With r2SCAN, we obtain for trigonal SrMg₂Sb₂ (space group P3̄m1, No. 164) a unit cell volume (5 atoms) of 151.9 Å³ and a volume per atom of 30.39 Å³. Calculations on tetragonal NaBiS₂ (space group P4/mmm, No. 123) with PET-OMAD-S (machine-learned potential) yield a unit-cell volume of 89.22 Å³ and a number of atoms in the cell of 4. Calculations on MnBe2Si (space group I-4m2) with r2SCAN yield a cell volume V (Z = 2) of 77.76 Å³. Calculations on monoclinic Fe₂O₅ (space group C2/m, No. 12) with PET-OMat-S (machine-learned potential) (remark: not the ground state) yield a cell volume (14 atoms) of 169.0 Å³ and a volume per atom of 12.07 Å³.